Computed values

When KGaO2 [I-42d] is calculated with SevenNet-0 (machine-learned potential), the C44 is 36.18 GPa, the VRH Poisson's ratio is 0.315, the longitudinal wave velocity of the polycrystalline aggregate is 5.058 km/s, the speed of sound (shear waves, polycrystal) is 2.629 km/s and the elastic Debye temperature θD is 349.1 K.
We ran r2SCAN meta-GGA on Ba2AuZn4Ge3 [P-4m2, #115] and found that its ε2^inter(3 eV) is 16 and its ε2^inter(5 eV) is 6.8.
We ran HSE06 hybrid DFT on Cu3Mg3(AsO4)4 [P21/c, #14] and found that its computed energy gap is 3.68 eV.
We ran HSE06 hybrid DFT on NaYS2 (sodium yttrium sulfide) [R-3m, #166] and found that its optical dielectric constant is 4.59, its real part of the refractive index is 2.14, its linear birefringence is 0.230, its reflectance in the transparent region below the gap is 0.132 and its electronic polarizability volume is 11.8 Å³ per formula unit.